{"formula": "cubic AgI(100)/tetragonal InGaSb2(001) [zincblende (100)] heterointerface, coincidence cell 4", "xc": "r²SCAN+rVV10", "remark": "not checked against measurements", "valence band offset Ev(AgI) − Ev(InGaSb2) [eV]": -0.57, "conduction band offset Ec(AgI) − Ec(InGaSb2) [eV]": 1.12}
{"formula": "cubic CaF2(111)/InSe(0001) (P6_3/mmc) heterointerface, coincidence cell 2", "xc": "r²SCAN+rVV10 with HSE06 band edges", "valence band offset Ev(CaF2) − Ev(InSe) [eV]": -3.76, "conduction band offset Ec(CaF2) − Ec(InSe) [eV]": 4.62}
{"formula": "cubic SrF2(111)/rhombohedral InSe(0001) heterointerface", "xc": "r²SCAN+rVV10 with HSE06 band edges", "valence band offset Ev(SrF2) − Ev(InSe) [eV]": -3.88, "conduction band offset Ec(SrF2) − Ec(InSe) [eV]": 4.06}
{"formula": "tetragonal CdSnP2(110)/tetragonal BaTiO3(100) heterointerface, coincidence cell 4", "xc": "r²SCAN+rVV10 with HSE06 band edges", "valence band offset Ev(CdSnP2) − Ev(BaTiO3) [eV]": 2.24, "conduction band offset Ec(CdSnP2) − Ec(BaTiO3) [eV]": 0.153}